Cs2SrMg2S4 (C2/m, No. 12), +1.6% biaxial strain parallel to (001)
functional: HSE06 hybrid DFT
remark: without LO-TO splitting
top zone-centre optical mode: 383 cm-1

Cd4ZnHgSe6 (Cm, No. 8)
functional: Stillinger-Weber (force field)
transverse wave speed c_T in a polycrystalline solid: 2.173 km s⁻¹
Debye temperature Θ_D from the average sound velocity: 240.6 K

In2SnS (I-42d, No. 122), calculated at 600 K
functional: r2SCAN+rVV10
frequency at which the normalised accumulated lattice thermal conductivity for 100 nm crystallites reaches 50%: 33 cm-1
frequency at which the normalised accumulated lattice thermal conductivity for 100 nm crystallites reaches 90%: 102 cm-1

Sr3Al3NbSi2O14 (P321, No. 150)
functional: r2SCAN+SOC
valence-band spin-splitting energy: 0.00 meV
CB spin splitting: 0.00 meV

La2PuN4 (Pbam, No. 55)
functional: r2SCAN meta-GGA
average QTAIM atomic volume of La: 19.2 Å³
average QTAIM atomic volume of Pu: 15.3 Å³
average QTAIM atomic volume of N: 14.6 Å³

Y2GaSi3 (Imm2, No. 44)
functional: r2SCAN meta-GGA
450 nm reflectance: 50 %
550 nm reflectance: 55 %
633 nm reflectance: 56 %
650 nm reflectance: 56 %

Cmcm CaAg(010) on Fd-3m TiW(111) [bcc (111)]
functional: r2SCAN+rVV10
interface separation energy: 2.43 J/m2
minimum interfacial distance: 2.92 Å
work function difference (CaAg minus TiW): -1.54 eV

Sr3Pd7Si2 (R-3m, No. 166)
functional: r2SCAN meta-GGA
ρλ figure of merit along the worst transport axis: 27.1 ×10⁻¹⁶ Ω m²

Rh3Ir4Pt2 (C2/m, No. 12)
functional: r2SCAN meta-GGA
CIE L*: 91
a* value: -1
yellowness (b*): 1
CIELAB chroma C*: 2

GdAgSe2 (I41md, No. 109), under 1.5 GPa pressure
functional: DFT (PBEsol)
largest atomic spin magnetic moment: 6.734 μB

Y5SiBi2 (Pnma, No. 62)
functional: r2SCAN+rVV10
theoretical band-gap energy (incl. SOC): 0.00 eV

CrB-type YGe(1 0 0) slab, 10.6 Å thick
functional: r2SCAN+rVV10
remark: doubtful: it includes the strain energy of another functional's geometry
specific surface energy: 1.77 J/m2

Be4B (tetraberyllium boride) (P4/nmm, No. 129)
functional: optB88-vdW
isotropic modulus of rigidity: 149 GPa
polycrystalline elastic modulus E: 329 GPa
Poisson's ratio of a randomly oriented polycrystal: 0.105
elastic modulus C11: 370 GPa
elastic modulus C12: -11.9 GPa
elastic modulus C13: 57.2 GPa
lab value: shear modulus 135 GPa (ceramic, contains BeO and BeB2 impurities and some porosity), Poisson's ratio 0.094 (ceramic, 1.5% voids)

Ba2Ag3ZnGa4 (P-4m2)
functional: r2SCAN meta-GGA
volume per atom: 23.1 Å³/atom

filled skutterudite NdRu4P12
functional: r2SCAN meta-GGA
unscreened free-electron (Drude) plasma energy: 1.58 eV
lowest plasmon excitation energy: 20.58 eV
onset of interband transitions: 0.32 eV
α_s (opaque sample): 58 %
T_vis of a 10 nm film: 28 %
avg. Im ε_inter for λ from 800 to 2500 nm: 7.7

DyTaO4 (dysprosium orthotantalate) (C2/c, No. 15)
functional: HSE06 hybrid DFT
remark: 4f levels left out
theoretical lowest direct bandgap: 5.91 eV
theoretical band-gap energy (incl. SOC): 5.70 eV
theoretical direct gap E_g,dir with spin-orbit coupling included: 5.87 eV

ordered Ga0.25Al0.75Sb (P-43m, No. 215), V_Sb
functional: HSE06 hybrid DFT
(3+/1+) thermodynamic transition level above the valence band edge: 0.08 eV
(3+/1+) thermodynamic transition level below the conduction band edge: 1.05 eV
(1+/1−) thermodynamic transition level above the valence band edge: 0.66 eV
(1+/1−) thermodynamic transition level below the conduction band edge: 0.47 eV

Li2C2 (dilithium acetylide) (Immm, No. 71)
functional: r2SCAN meta-GGA
rms vibrational amplitude of lithium along a single axis at T = 298 K: 0.120 Å
rms vibrational amplitude of carbon along a single axis at T = 298 K: 0.107 Å

CuMg2GaS4 (I-42m, No. 121)
functional: r2SCAN meta-GGA
E_form: -1.16 eV/atom

W2MoS2Se2Te2 (P3m1, No. 156), +1.5% biaxial strain parallel to (0001)
functional: r2SCAN+D3(BJ)
589 nm reflectivity: 36.82 %
index of refraction n for 589 nm light: 3.841
extinction coefficient κ (λ = 589 nm): 0.939
index of refraction n for 193 nm light: 1.773
extinction coefficient κ (λ = 193 nm): 1.984

Sr2MgCrO6 (I4/m, No. 87)
functional: DFT (PBEsol)
density ρ: 5.079 g/cm³
avg. NN distance r_NN: 2.000 Å
a: 5.423 Å
lattice constant c: 7.727 Å
avg. NN distance at the Cr site (6 neighbors): 1.823 Å

Ac2AgOsO8 (P-1, No. 2)
functional: r2SCAN meta-GGA
plasma frequency ω_p: 2.00 eV
RMS Fermi velocity: 3.36 ×10⁵ m/s
electrical resistivity times electron MFP: 44.1 ×10⁻¹⁶ Ω m²
ω_p,min: 0.83 eV
ω_p,max: 3.26 eV
best-axis ρλ: 17.6 ×10⁻¹⁶ Ω m²

BaAs3 (C2/m, No. 12)
functional: HSE06 hybrid DFT
E_form: -0.75 eV/atom

S in place of Si at the interface of Y3Si5(0001) on Si(111), 1.3×10¹⁴ per cm²
functional: r2SCAN meta-GGA
remark: a lone dopant may differ; an idealized interface; this method failed its lab check
E(impurity at interface) − E(impurity in bulk Si): -2.76 eV
energy of segregation to the interface from within Y3Si5: 0.06 eV
impurity energy in bulk Y3Si5 relative to bulk silicon: -2.82 eV
change in the conduction-band Schottky barrier with dopant segregation (doped − undoped): -0.03 eV